Computed values

1. MnPtZn2 in Fm-3m: DFT-r2SCAN formation enthalpy -0.46 eV per atom
2. Bi4As3Se in Pm: r2SCAN+rVV10 bulk modulus B0 46 GPa
3. K2NpS4 in I4/mmm: r2SCAN+rVV10 distance to the convex hull 169 meV atom⁻¹, cohesive energy Ec 4.08 eV per atom, calculated density 3.61 g/cm3, ΔHf (incl. SOC) -1.374 eV per atom
4. Ca4PrTb3Al4Te16 in P-1, (10-1) surface: r2SCAN+rVV10 (remark: 4f levels left out) surface ionization potential (IP) 5.27 eV